Calculated properties

CuCs5O2Se in P4/mmm, No. 123 by r2SCAN+rVV10 => electrons per atom (filled shells, Se 4p) 5.4, band centre from the valence band top (filled shells, Se 4p) -1.54 eV
InAg5Eu in Pnma, No. 62 by r²SCAN => electrons per atom (filled shells, Eu 5d) 1.7, band centre from the Fermi level (filled shells, Eu 5d) -2.84 eV, electrons per atom (filled shells, Eu 4f) 6.9, band centre from the Fermi level (filled shells, Eu 4f) -0.38 eV, electrons per atom (filled shells, Ag 4d) 9.8, band centre from the Fermi level (filled shells, Ag 4d) -4.93 eV
Ca6In5 in Immm by r²SCAN => electrons per atom (filled shells, In 5s) 1.6, band centre from the Fermi level (filled shells, In 5s) -5.20 eV, electrons per atom (filled shells, In 5p) 2.9, band centre from the Fermi level (filled shells, In 5p) -1.36 eV
GaInIr in Pnma, No. 62 by r²SCAN => electrons per atom (filled shells, Ga 4s) 1.0, band centre from the Fermi level (filled shells, Ga 4s) -7.02 eV, electrons per atom (filled shells, Ga 4p) 2.1, band centre from the Fermi level (filled shells, Ga 4p) -4.26 eV